crystal; space group; case; measured; method; remark; electron work function [eV]
CaY2Cu3 (001) surface; P4/mmm, No. 123; terminated by half a plane of Ca over Cu; -; DFT-r2SCAN; -; 2.36
NpAsS (100) surface; P4/nmm, No. 129; 9.5 Å film; -; DFT-PBEsol; -; 3.85
Mo3MnGa2C2 (10-11) surface; P3m1, No. 156; terminated by Ga over Mo and C; -; DFT-r2SCAN; -; 4.31
TaNb8; -; (100) film, about 10 Å thick, with Cr for the outermost Nb; -; DFT-HSE06; doubtful: the result may owe much to the strain of another method's geometry; 3.75
Nb5Ge3C; P63/mcm; (11-22) surface; -; r²SCAN+rVV10; -; 4.32
CaAu3Al7 (11-23) surface; R-3c, No. 167; terminated by Al over 2 Al; -; DFT-r2SCAN; -; 4.30
NdRuAsO (001) surface; P4/nmm, No. 129; terminated by Nd over 2 O; -; DFT-r2SCAN; -; 3.56
YAu2Ga (10-12) surface; P63/mmc, No. 194; terminated by YAu over 2 Ga; -; DFT-r2SCAN; -; 3.49
Mg4Ag3 (101) surface; I4/mmm, No. 139; terminated by Ag over Mg; -; DFT-r2SCAN; -; 3.67
Hf2V2C3 (31-1) surface; C2/m, No. 12; -; -; DFT-r2SCAN; -; 3.93
Zr5Mo2Si2C6 (0001) surface; P63/mmc, No. 194; -; -; DFT-r2SCAN; -; 5.00
Hf3RhCu2; -; (110) film, about 9 Å thick ({110} on the underlying cubic axes); -; vdW-DF3-opt1; -; 4.13
UPd2Al3; P6/mmm; (21-31) surface; -; DFT-r2SCAN; -; 4.03
La2Co3NiP4 (100) surface; P-4m2, No. 115; terminated by LaCoNiP2 over LaCo2P2; -; DFT-r2SCAN; -; 3.80
Sc2TaOs3; Cmmm; (131) surface; -; DFT-r2SCAN; -; 4.43
SrCa4Ag2 (100) surface; P21/m, No. 11; 7.7 Å film; -; MS0; -; 3.01
Ta; Im-3m; (001) surface, 8.2 Å film; work function = 4.15 eV (single crystal, (001) face); DFT-r2SCAN; -; 3.76
Nb6O (001) surface; C2/m, No. 12; -; -; DFT-r2SCAN; -; 4.34
FeCo8; I4/mmm; (211) surface; -; DFT-r2SCAN; -; 4.55
SrMg4Au (100) surface; Pmma, No. 51; terminated by half a plane of Mg over Mg and SrMgAu; -; DFT-r2SCAN; -; 3.28
LaPtCd2 (130) surface; Cmcm, No. 63; -; -; r²SCAN+rVV10; -; 3.62
Sc3IrGa2; P4/mmm; (001) surface, ending in Sc over Ir; -; DFT-r2SCAN; -; 3.26
Y2Re3In (0001) surface; R-3m, No. 166; -; -; DFT-r2SCAN; -; 3.31
Ca2Ag6Zn (0001) surface; P-3m1, No. 164; 12.1 Å film; -; r²SCAN+D3(BJ)-ATM; -; 4.04